DFT results

formula; symmetry; system; functional; bulk elastic modulus [GPa]
AlSbI4Br2; P-1, triclinic; -; r2SCAN+rVV10; 11
gallium vanadium oxide (GaV3O8); Cm, monoclinic; -; r2SCAN+U; 149
cobalt platinum silicide (CoPtSi4); P4/mmm, tetragonal; -; DFT-r2SCAN; 179
In2Cr2O7; Cc; -; DFT-r2SCAN; 178
SrCd2Sn2; P21/m; on the lattice of SrZn2Sn2; DFT-PBEsol; 91
tungsten carbide (W3C2); P6_3/mmc, hexagonal; -; DFT-r2SCAN; 361
barium germanide (Ba7Ge6); Pnma, orthorhombic; -; DFT-r2SCAN; 28
Ca2YSe3; Immm; -; r2SCAN+rVV10; 64
Hf3TiC4; Cmmm; -; DFT-r2SCAN; 246
intermetallic La5Rh3Al2; I2_13, cubic; -; DFT-r2SCAN; 68
Ti2Si2O7; C2/m; -; MACE-MPA-0 (machine-learned potential); 159
lanthanum nickel iron sulfide (La3NiFeS7); P6_3, hexagonal; -; DFT-r2SCAN; 55